DFT results

Gallium replacing silicon complexed with the fluorine interstitial in zincblende SiGe (ordered alloy structure) was studied in DFT (r2SCAN) (remark: Ga_Si–F_i(0) can rearrange into a lower defect; Ga_Si–F_i can rearrange into a lower defect; F_i(+1) can rearrange into a lower defect; F_i can rearrange into a lower defect), where its pair binding energy for Ga(Si) (q = -1) + F(i) (q = +1) ⇌ (Ga(Si)-F(i)) (q = 0) (energy cost of separating the pair) equals 0.43 eV.
IrAgCu6 (No. 123) was studied in DFT (r2SCAN), where its average DOS within approximately ±0.4 eV of the Fermi level equals 0.563 states/eV per atom.
Within DFT (r2SCAN), La2AgO2 (No. 139) is found to have an avg. Bader vol. (Ag) of 38.5 Å^3, an avg. Bader vol. (La) of 21.5 Å^3 and an avg. Bader vol. (O) of 14.2 Å^3.
Within CHGNet 0.3.0 (machine-learned potential), Fe2Al3Ga (No. 5) (ε_biax = +0.5% in the (001) plane) is found to have a total energy per atom referenced to zero strain of 0.415 meV/atom and an average in-plane normal stress (+ tensile, − compressive) of 1.040 GPa.
Tl2NiCl8 (No. 12) was studied in r²SCAN+U+rVV10, where its principal component of the electric field gradient at the thallium site equals -21.0 ×10²¹ V/m², its η of the EFG at Tl equals 0.26, its principal component of the electric field gradient at the nickel site equals 0.26 ×10²¹ V/m², its η of the EFG at Ni equals 0.51, its magnitude of C_Q(Ni) equals 1.01 MHz and its highest pure quadrupole resonance frequency of nickel equals 0.529 MHz.
Within rVV10, Co substituting for Hg in HgO (P3221) (16.7% Co) is found to have a calculated energy of the lowest unoccupied state relative to the highest occupied state of 0.000 eV.
Pt5InGe (No. 123) (ε_biax = +1.5% in the (001) plane) was studied in r²SCAN-L, where its average DOS within approximately ±0.2 eV of the Fermi level equals 0.518 states/eV per atom.
BaYMnS4 (P-1) was studied in DFT (r2SCAN), where its principal component of the electric field gradient at the manganese site equals 8.31 ×10²¹ V/m², its η of the EFG at Mn equals 0.48, its magnitude of C_Q(Mn) equals 66.3 MHz and its highest pure quadrupole resonance frequency of manganese equals 19.1 MHz.
ErPdTl (No. 189) was studied in DFT (r2SCAN), where its phonon free energy at 50 K equals 16 meV/atom, its phonon free energy at 100 K equals 8 meV/atom, its phonon free energy at 200 K equals -24 meV/atom, its phonon free energy at 298 K equals -67 meV/atom, its phonon free energy at 600 K equals -245 meV/atom and its phonon free energy at 1000 K equals -540 meV/atom.
MnScInTe3 (No. 63) was studied in r²SCAN+rVV10, where its ⟨q_Bader⟩(Mn) equals 0.84 e, its ⟨q_Bader⟩(Sc) equals 1.68 e, its ⟨q_Bader⟩(In) equals 0.58 e and its ⟨q_Bader⟩(Te) equals -1.03 e.
The (001) surface of Ca6As3P (P21/c) (ending in half a plane of Ca2As2 over 2 Ca, AsP, 2 Ca and Ca2As2) was studied in r²SCAN+rVV10, where its filled surface-state position with respect to the VB maximum equals 0.32 eV, its depth of empty surface states below the conduction band minimum equals 0.39 eV and its tensile surface stress τ averaged over in-plane directions equals -0.4 N/m.
Na3Ca(CO3)(PO4) (No. 11) was studied in DFT (r2SCAN), where its splitting of the top two valence bands equals 0.00 eV.
Within DFT (r2SCAN), Sr2PdAgN (No. 123) is found to have a CIELAB lightness L* of 71, a CIE 1976 a* coordinate of -1, a b* (CIELAB color) of -3 and a chroma in the CIE L*a*b* colour space of 3.
Within r²SCAN+D4, neutral interstitial fluorine in RbLiSiF6 (No. 149) (27-atom supercell) is found to have a total spin moment per cell of 1 Bohr magnetons and a max. atomic spin moment m_s of 0.866 Bohr magnetons.
Within DFT (r2SCAN), CaNi4Cu (No. 187) is found to have an avg. Bader vol. (Ca) of 12.3 Å^3, an avg. Bader vol. (Ni) of 14.0 Å^3 and an avg. Bader vol. (Cu) of 13.1 Å^3.
FeGe(OH)6 (No. 1) was studied in RPBE (remark: in the model cell's axes, which needn't be the real crystal's), where its C11 equals 109 GPa, its C12 equals 26.9 GPa, its C13 equals 31.0 GPa, its C33 equals 115 GPa, its C44 equals 33.1 GPa and its C66 equals 32.8 GPa.
Within HSE06+SOC, holes in 3R-WS2 (R3m) is found to have a thermopower at 900 K for a doping level of 1e+18 cm⁻³ of 580 μV/K, a thermopower at 900 K for a doping level of 1e+19 cm⁻³ of 383 μV/K, a thermopower at 900 K for a doping level of 1e+20 cm⁻³ of 198 μV/K and a thermopower at 900 K for a doping level of 1e+21 cm⁻³ of 86 μV/K.
C15H17F2NO (P-1) was studied in r²SCAN+SOC, where its energy separation of the spin-split valence bands equals 0.00 meV, its valence-band linear Rashba/Dresselhaus spin-splitting coefficient equals 0.00 eV Å, its SOC-induced conduction-band spin splitting equals 0.00 meV and its coefficient α of the linear-in-k spin splitting in the conduction band equals 0.00 eV Å.
TbCu(SO4)(OH)3 (No. 62) was studied in DFT (r2SCAN), where its bulk modulus K equals 85 GPa.
Within DFT (PBEsol), the (110) surface of CaMgYZn (P4mm) (7.6 Å film) is found to have an E_surf of 0.88 J/m².
Within r²SCAN+rVV10, YBi3Te6 (No. 11) is found to have a principal component of the electric field gradient at the yttrium site of -1.55 ×10²¹ V/m² and a η of the EFG at Y of 0.28.
alpha-MnMoO4 was studied in r²SCAN+U and HSE06, where its static dielectric constant equals 8.5. In experiments on it, the static permittivity is 8.5 (ceramic, microwave frequency).
Within r²SCAN+U, double perovskite La2NiTiO6 is found to have a bulk modulus K of 169 GPa.
Within DFT (r2SCAN), YIrP (P63/mmc) is found to have a N_4d(E_F) of Y in states/(eV·Y atom) of 0.61, a N_5d(E_F) of Ir in states/(eV·Ir atom) of 0.56 and a N_3p(E_F) of P in states/(eV·P atom) of 0.34.
Within DFT (r2SCAN), olivine-type CaYGaO4 is found to have an avg. Bader vol. (Ca) of 11.7 Å^3, an avg. Bader vol. (Y) of 13.0 Å^3, an avg. Bader vol. (Ga) of 9.2 Å^3 and an avg. Bader vol. (O) of 16.1 Å^3.
A tellurium antisite on the selenium site in SbAsTeSe2 (No. 160) (3a site (0, 0, 0.39), most favorable growth conditions for the defect) was studied in r²SCAN+rVV10 with HSE06 band edges, where its formation energy at the VBM for charge state 0 equals 0.04 eV.
Within DFT (r2SCAN), Cd3HgZn4Te8 (R3m) is found to have a CBM effective mass of 0.08 m0.
Within DFT (r2SCAN), Sc5MgNi6 (No. 71) is found to have an avg. Bader vol. (Sc) of 10.7 Å^3, an avg. Bader vol. (Mg) of 5.9 Å^3 and an avg. Bader vol. (Ni) of 20.7 Å^3.
SrPdZn2 (No. 160) was studied in DFT (r2SCAN), where its principal component of the electric field gradient at the strontium site equals -6.69 ×10²¹ V/m², its η of the EFG at Sr equals 0.00, its magnitude of C_Q(Sr) equals 49.4 MHz, its highest pure quadrupole resonance frequency of strontium equals 8.23 MHz, its principal component of the electric field gradient at the palladium site equals 9.57 ×10²¹ V/m² and its η of the EFG at Pd equals 0.00.
Within DFT (r2SCAN), Sc6Rh2In (Immm) is found to have an avg. Bader vol. (Sc) of 15.0 Å^3, an avg. Bader vol. (Rh) of 31.0 Å^3 and an avg. Bader vol. (In) of 40.0 Å^3.
Within PET-MAD-S 1.6 (machine-learned potential), CaMgS2 (No. 123) (ε_biax = +2.4% in the (001) plane) is found to have an atomic volume of 21.4 Å3/atom.
TaN (No. 109) (+2.4% biaxial strain parallel to (001), zero out-of-plane strain) was studied in DFT (r2SCAN), where its calculated minimum direct energy gap equals 0.884 eV.